{"formula": "ZrNbIr6", "sg": "P4/mmm", "xc": "r²SCAN", "electrons per atom (filled shells, Zr 4d)": 3.1, "band centre from the Fermi level (filled shells, Zr 4d) [eV]": -3.37, "electrons per atom (filled shells, Nb 4d)": 4.1, "band centre from the Fermi level (filled shells, Nb 4d) [eV]": -3.56, "electrons per atom (filled shells, Ir 5d)": 7.9, "band centre from the Fermi level (filled shells, Ir 5d) [eV]": -3.28}
{"formula": "RbCdInI4Br2", "sg": "C2", "case": "+1.5% equibiaxial strain in (001), other strain components zero", "xc": "PBEsol", "theoretical band gap [eV]": 1.9}
{"formula": "ferroelectric strontium bismuth niobium oxide", "case": "r2SCAN-optimized structure", "xc": "PBEsol-1/2", "theoretical band gap [eV]": 4.2, "lab value": "band gap 3.43 eV (orthorhombic)"}
{"formula": "AgCu2MnSe4(110) slab", "sg": "I-42m", "case": "top layer a half-occupied layer of Cu, then Se", "xc": "r²SCAN", "tensile surface stress averaged over directions [N/m]": 0.6}
{"formula": "Li2CdSnTe2Se2", "sg": "Fmm2", "xc": "HSE06", "mean distance from Se to its 4 nearest neighbours [Å]": 2.594}
{"formula": "Cu2ZnGaTe4", "sg": "I-42m", "xc": "r2SCAN+rVV10", "volume [Å³ per atom]": 27}
{"formula": "CsCd2", "sg": "Imma", "xc": "r²SCAN", "resistivity times mean free path along worst axis [×10⁻¹⁶ Ω m²]": 34.9}
{"formula": "stibivanite (VSb2O5)", "sg": "C2/c", "xc": "r2SCAN+U and HSE06", "highest polar longitudinal frequency [cm-1]": 1024}
{"formula": "SrZr(PO4)2", "sg": "P-1", "case": "point defect Mn_{Zr}", "xc": "r2SCAN with HSE06 band edges", "remark": "further charges may be stable", "unpaired electrons (charge 0)": 3, "unpaired electrons (charge -1)": 4, "unpaired electrons (charge -2)": 5}
{"formula": "Na5Co2S5", "sg": "I4mm", "xc": "r²SCAN", "plasma frequency [eV]": 1.29, "rms Fermi velocity [×10⁵ m/s]": 2.78, "resistivity times mean free path [×10⁻¹⁶ Ω m²]": 82.6, "lowest plasma frequency [eV]": 0.19, "highest plasma frequency [eV]": 2.22, "resistivity times mean free path along best axis [×10⁻¹⁶ Ω m²]": 28.1}
{"formula": "K3ErSi3O8(OH)2", "sg": "Pnma", "xc": "r²SCAN", "electron effective mass [electron masses]": 0.49}
{"formula": "Ni6SbTe2", "sg": "I4mm", "xc": "PBEsol", "theoretical band gap [eV]": 0.0}